First-principles data

orthorhombic ZrFeZn2 in Cmcm / r2SCAN meta-GGA / volume of the unit cell (Z = 4): 251.7 Å³ / volume per atom: 15.73 Å³